Q: What does r2SCAN+D3 give for AuTeI (P21/c)?
A: The unit-cell volume (12 atoms) is 396.0 Å³.

Task: estimate the GGA-PBE result for TaNi3 (P21/m).
Answer: unit-cell volume (16 atoms) 198.1 Å³

Q: What does r²SCAN give for RbBaFe4As4 (P4/mmm)?
A: The unit-cell volume is 222.0 Å³ and the number of atoms in the cell is 10.

Task: estimate the LDA result for NbNi2In (P4/mmm).
Answer: unit-cell volume 57.21 Å³ and number of formula units Z 1

Task: estimate the GGA-PBEsol result for high-temperature tetragonal La2NiO4 (remark: not the ground state; doubtful).
Answer: unit-cell volume 181.0 Å³, number of formula units Z 2 and volume per atom 12.93 Å³

Task: estimate the rev-vdW-DF2 result for α-stannous sulfide.
Answer: unit-cell volume 197.0 Å³ and number of atoms in the cell 8

Q: What does MACE-MPA-0 (machine-learned potential) give for Lu2Pt3PdGa2 (P3m1)?
A: The unit-cell volume (Z = 1) is 147.0 Å³.

Task: estimate the PET-OMAD-S (machine-learned potential) result for SrCa2As2P (Amm2).
Answer: unit-cell volume (Z = 4) 629.0 Å³

Task: estimate the HISS result for Mg2Pb5S4Se3 (R3m).
Answer: unit-cell volume (hexagonal axes) 1050 Å³, number of atoms in the cell 42 and volume per atom 25.00 Å³

Q: What does r2SCAN+rVV10 give for AuTe2Cl (Cmcm)?
A: The unit-cell volume (16 atoms) is 426.9 Å³.

Task: estimate the r²SCAN result for BaInAlF6 (P312).
Answer: unit-cell volume 164.8 Å³ and number of formula units Z 1

Task: estimate the MACE-MPA-0 (machine-learned potential) result for Co2Rh4Ni5 (P-1).
Answer: unit-cell volume (Z = 1) 136.1 Å³

Task: estimate the LDA result for CaZn5P4 (P-3m1).
Answer: unit-cell volume (Z = 1) 167.7 Å³

Task: estimate the r2SCAN+U result for trivanadium pentoxide (V3O5) (Cmc21).
Answer: unit-cell volume 359.7 Å³, number of atoms in the cell 32 and volume per atom 11.24 Å³

Q: What does PBE+D3(BJ) give for Cs2NaAlCl6 (Fm-3m)?
A: The unit-cell volume is 1080 Å³ and the number of atoms in the cell is 40.

Q: What does AM05 give for ZnSe (R3m)?
A: The unit-cell volume (hexagonal axes, Z = 15) is 678.0 Å³.

Task: estimate the GGA-PBEsol result for Hf3InN (Pm-3m).
Answer: unit-cell volume 86.09 Å³ and number of formula units Z 1

Q: What does SevenNet-0 (machine-learned potential) give for BaPdIn (P-62m)?
A: The unit-cell volume is 251.8 Å³ and the number of formula units Z is 3.

Task: estimate the PET-OMAD-S (machine-learned potential) result for SrAu2S2 (P-3m1).
Answer: unit-cell volume (5 atoms) 111.3 Å³

Q: What does GGA-PBEsol give for AgZnAlSe3 (Cm)?
A: The unit-cell volume is 282.3 Å³ and the number of formula units Z is 2.

Q: What does HSEsol give for Cs2LiBi (Cmcm)?
A: The unit-cell volume (16 atoms) is 702.2 Å³.

Q: What does r²SCAN give for half-Heusler ScPdSb (F-43m)?
A: The unit-cell volume (12 atoms) is 255.8 Å³.

Task: estimate the r²SCAN result for Y2ZnAl3 (P63/mmc).
Answer: unit-cell volume 238.2 Å³ and number of formula units Z 2

Task: estimate the r²SCAN result for MgMn2Ga4 (P4/mbm).
Answer: unit-cell volume (Z = 2) 225.1 Å³